r²SCAN+rVV10 run on P21/c HfO2(10-1) on Pm-3m NiAl(110) (remark: an idealized interface; this method failed its lab check) finished: clamped-ion inverse interface capacitance = 0.6 m²/F, frozen-ion interfacial contribution to the equivalent oxide thickness = 0.2 Å